Mo3Te4Se2 (space group P3m1) by r2SCAN+rVV10 and r2SCAN -> polaronic binding energy of a hole 3.0 meV, average LO phonon energy 31 meV